Simulation summary

YHfCu2Ga2 [P-6m2] / r2SCAN / calculated E_g (with SOC) 0.00 eV